Calculations on the O interstitial in monoclinic Bi1 Sb7 Te12 (C2/m) with a hydrogen-like model (on r²SCAN+rVV10's band mass) (remark: a hydrogen-like estimate) yield an acceptor CTL w.r.t. VBM of 0.00 eV and an ionisation energy of the defect's deepest level with respect to the closer band edge of 0.00 eV.
With r²SCAN, against HSE06's band edges, we obtain for B on the Si site in tetragonal S2 Si1 (I-42d) an acceptor CTL w.r.t. VBM of 2.51 eV and an ionisation energy of the defect's deepest level with respect to the closer band edge of 2.23 eV.
With r²SCAN, against HSE06's band edges, we obtain for interstitial Cl in YScO3 (Ibca) an acceptor CTL w.r.t. VBM of 1.63 eV.
Calculations on Li on Mg's site in antifluorite Mg2Ge (Fm-3m) with a hydrogen-like model (on r²SCAN's band mass) (remark: a hydrogen-like estimate) yield an acceptor CTL w.r.t. VBM of 0.02 eV and an ionisation energy of the defect's deepest level with respect to the closer band edge of 0.02 eV.
Calculations on As on S's site in Zn3BeS4 (R3m) with r²SCAN, against HSE06's band edges yield an acceptor CTL w.r.t. VBM of 1.27 eV and an ionisation energy of the defect's deepest level with respect to the closer band edge of 1.27 eV.